V6WFe (Amm2)
functional: DFT-r2SCAN
magnetization M: 0.14 μB per atom

CaY2Pd3Al3 (Amm2)
functional: DFT-r2SCAN
volume-normalized absorption cross section of a small nanosphere in water (400–700 nm): 21 μm²/μm³
volume-normalized absorption cross section of a small nanosphere in water (700–1350 nm): 6.7 μm²/μm³

CeCuAsH (P-3m1)
functional: DFT-r2SCAN
spectral reflectance R(λ) at 450 nm: 45 %
spectral reflectance R(λ) at 550 nm: 46 %
spectral reflectance R(λ) at 633 nm: 47 %
spectral reflectance R(λ) at 650 nm: 47 %

Sc2Ni3Zn2 (R-3m)
functional: DFT-r2SCAN
ε2 at 3 eV excluding the intraband (Drude) term: 11
ε2 at 5 eV excluding the intraband (Drude) term: 9.8

CsSrBr3 (Pnma)
functional: r2SCAN+rVV10 shifted to the HSE06 gap
long-wavelength refractive index: 1.69
electronic dielectric constant: 2.86
index of refraction at 589 nm: 1.72
long-wavelength Δn: 0.004
optical birefringence at 589 nm: 0.005
Abbe's number: 37

Li4Ca(BO3)2 (Pnnm)
functional: DFT-r2SCAN
magnitude of CQ(B): 2.66 MHz
highest zero-field quadrupole resonance frequency of the B nuclei: 1.33 MHz

Hf2TaB6 (P6/mmm)
functional: DFT-r2SCAN
second-order elastic constant C11: 615 GPa
second-order elastic constant C12: 94.3 GPa
second-order elastic constant C13: 157 GPa
second-order elastic constant C33: 444 GPa
second-order elastic constant C44: 260 GPa

WPd3 (P63/mmc)
functional: DFT-r2SCAN
lowest optical phonon frequency at Γ (imaginary shown as negative): 94.28 1/cm

CsCuAlF6 (C2)
functional: DFT-PBEsol
cell volume per atom: 16.7 Å³ per atom

NbMnGe (P-62m)
functional: DFT-r2SCAN
√⟨u²⟩ per Cartesian component for Nb at 298 K: 0.064 angstrom
√⟨u²⟩ per Cartesian component for Mn at 298 K: 0.072 angstrom
√⟨u²⟩ per Cartesian component for Ge at 298 K: 0.067 angstrom

half-Heusler FeZrTe
functional: r2SCAN + spin-orbit coupling
remark: The undoped crystal's own electrons and holes change the coefficient by 10 μV/K or more up to 10¹⁸ per cm³ at 900 K, and the second set's often at heavier doping and lower temperature too. Those values hang on the gap, and on giving electrons and holes the same relaxation time. r2SCAN usually makes a gap too narrow. HSE06 gives these bands a gap of 1.77 eV
intrinsic Seebeck coefficient at 900 K with DOS scattering: 396 uV/K

MgCr2Ir3 (P4/mmm)
functional: DFT-r2SCAN
mean imaginary part of the interband dielectric function from 800 to 2500 nm: 61

Sc2GeTe (R3m)
functional: PET-OMat-S (machine-learned potential)
formation energy per atom: -0.97 eV atom⁻¹

Ba2Pd2Au15 (R-3m)
functional: DFT-r2SCAN
plasma frequency: 4.48 eV
rms band velocity at the Fermi level: 7.43 ×10⁵ m/s
ρ0 × λ: 19.4 ×10⁻¹⁶ Ω m²
lowest Drude plasma frequency: 4.13 eV
ωp,max: 5.10 eV
best-axis ρλ: 15.3 ×10⁻¹⁶ Ω m²

NaCdAs (Pnma), As_i defect
functional: r2SCAN with HSE06 band edges
remark: further charges may be stable
no. of unpaired e⁻ (charge +1): 0.00
no. of unpaired e⁻ (charge 0): 1

Ag3BiS3 (R-3)
functional: DFT-r2SCAN
EFG Vzz (S): -5.06 ×10²¹ V/m²
quadrupole asymmetry parameter for sulfur: 0.55
magnitude of CQ(S): 8.48 MHz
highest zero-field quadrupole resonance frequency of the S nuclei: 4.45 MHz